First-principles data

Calculations on Zr₂Te in P3̄m1, no. 164 with DFT-PBEsol yield a cell volume V of 71.26 Å³ and a number of formula units Z of 1.

With DFT-r2SCAN, we obtain for Y₃SbO₃ in C2/m, no. 12 a cell volume V (28 atoms) of 518.6 Å³.

Calculations on BaCa₂P₂ in P3̄m1, no. 164 with DFT-HSE06 yield a unit cell volume (Z = 1) of 154.2 Å³ and a volume per atom of 30.84 Å³.

Calculations on Ti₃Te₂ in I4/mmm, no. 139 with r2SCAN+D3(BJ)-ATM yield a unit-cell volume (Z = 2) of 217.7 Å³.

With PET-MAD-S 1.6 (machine-learned potential), we obtain for BiInS3 in Pnma a unit-cell volume (20 atoms) of 491.4 Å³.

Calculations on NbFeSb in F-43m with PBEsol+U yield a conventional cell volume (Z = 4) of 200.9 Å³ and a volume per atom of 16.74 Å³.

With r2SCAN+D4, we obtain for Bi₂AlS₄Br in C2/m, no. 12 a cell volume V (Z = 2) of 383.8 Å³ and a volume per atom of 23.99 Å³.

Calculations on BaZn(CO₃)₂ in R3, no. 146 with DFT-r2SCAN yield a conventional cell volume (hexagonal axes) of 370.2 Å³ and a number of formula units Z of 3.

Calculations on K₂PtCl₆ in P4/mnc, no. 128 with rSCAN yield a unit-cell volume of 465.3 Å³ and a number of formula units Z of 2.

Calculations on MnGe2SSe2 in Imm2 with SOGGA11 yield a volume of the unit cell (Z = 2) of 237.6 Å³ and a volume per atom of 19.80 Å³.

Calculations on MoTc2Al2Ge4 in I4mm with DFT-r2SCAN yield a cell volume of 259.9 Å³ and a number of formula units Z of 2.

With DFT-r2SCAN, we obtain for Y2CSe in R3m a unit cell volume (hexagonal axes) of 243.6 Å³, a number of formula units Z of 3 and a volume per atom of 20.30 Å³.

Calculations on ZnTe in F4̄3m, no. 216 with DFT (LDA) yield a unit cell volume (Z = 4) of 216.9 Å³ and a volume per atom of 27.11 Å³.

With PET-OMAD-S (machine-learned potential), we obtain for AlBN₂ in R3m, no. 160 a unit cell volume (hexagonal axes, 12 atoms) of 98.45 Å³ and a volume per atom of 8.204 Å³.

With r2SCANh, we obtain for Ag₁₅B₁₆AtO₃₂ in P1, no. 1 a cell volume V of 948.5 Å³ and a number of atoms in the cell of 64.

With DFT-PBE, we obtain for GaYSb₂ in P3m1, no. 156 a unit cell volume (4 atoms) of 144.8 Å³.

With HSEsol, we obtain for C15 GdFe₂ a unit cell volume (24 atoms) of 404.9 Å³ and a volume per atom of 16.87 Å³.

With DFT-r2SCAN, we obtain for LaNb₂Ni₉ in R3̄m, no. 166 a cell volume (hexagonal axes, 36 atoms) of 475.9 Å³.

Calculations on Ba2Cu2In in Immm with DFT-HSE06 (remark: doubtful: this method may have relaxed the cell to another structure than the given one) yield a unit-cell volume (10 atoms) of 305.5 Å³ and a volume per atom of 30.55 Å³.

With r2SCAN+U+rVV10, we obtain for AgFe(CO₃)(SeO₃) in R3, no. 146 a volume of the conventional unit cell (hexagonal axes, Z = 3) of 351.0 Å³ and a volume per atom of 11.70 Å³.

With r2SCAN+U, we obtain for MnHfSb₂O₈ in Cmmm, no. 65 a conventional cell volume of 289.2 Å³, a number of formula units Z of 2 and a volume per atom of 12.05 Å³.

Calculations on FeCo3Ni4Si4 in P63/mmc with DFT-r2SCAN yield a unit cell volume of 258.2 Å³, a number of formula units Z of 2 and a volume per atom of 10.76 Å³.

Calculations on KLiO2 in P63/mmc with r2SCAN+rVV10 yield a unit cell volume (8 atoms) of 100.2 Å³.

With AM05, we obtain for Mo in Im3̄m, no. 229 a unit cell volume (2 atoms) of 30.59 Å³.